DFT-r2SCAN gives AcSrON [P4/mmm] a states at Fermi level with spin-orbit coupling of 0.009 per eV per atom.
DFT-r2SCAN gives CuIn2Se4 [Fd-3m] (spin-orbit: if heavy) a phonon-limited resistivity at 300 K along the best direction in r2SCAN, with any correction for spin-orbit coupling of 44.92 μΩ cm, a ratio of the highest to the lowest resistivity by direction in r2SCAN, with any correction for spin-orbit coupling of 1.00, a phonon-limited resistivity at 77 K by Ziman's formula in r2SCAN, with any correction for spin-orbit coupling of 8.27 μΩ cm, a rise of the phonon-limited resistivity with temperature at 300 K in r2SCAN, with any correction for spin-orbit coupling of 0.352 % per K, a Drude lifetime of the electrons at 300 K in r2SCAN, with any correction for spin-orbit coupling of 22.4 fs and a plasma energy in r2SCAN of 2.21 eV.
BLYP gives SnSr2Se5 [P21212] a formation energy of -1.2 eV per atom.
DFT-r2SCAN predicts that Mo4NbTi [Cmmm] has an elastic constant (C44) of 82.8 GPa, an elastic constant (C55) of 144 GPa and an elastic constant (C66) of 84.7 GPa.